Computed values

## Ca2SnS4 (space group Pnma)
r²SCAN+rVV10 results
electron density of states mass: 2.5 m_e
effective density of conduction states at 300 K: 9.8e+19 per cm³
distance to the next conduction band: 0.00 eV
hole mass: 1.3 m_e
hole density of states mass: 1.6 m_e
effective density of valence states at 300 K: 5.2e+19 per cm³

## ZnIn2Se2S2 (space group P1), Sn_In center, lattice site 1a (0.5 0.49 0.0), growth environment most favourable for its incorporation
r²SCAN+rVV10 with HSE06 band edges results
remark: further charges may be stable
formation energy with Fermi level at valence band top (charge +1): -0.75 eV
formation energy with Fermi level at valence band top (charge -1): 3.08 eV

## Ag2SiTe2Se (space group Cmc21)
r2SCAN meta-GGA results
powder d: 107 pm/V
largest d with pump and harmonic polarised alike: 140 pm/V
Miller ratio: 0.162 pm/V

## TcMn4OsZn2C (space group Pmmm)
r²SCAN, by a search for non-collinear orders results
net moment with spins free to turn: 12.29 μB per formula unit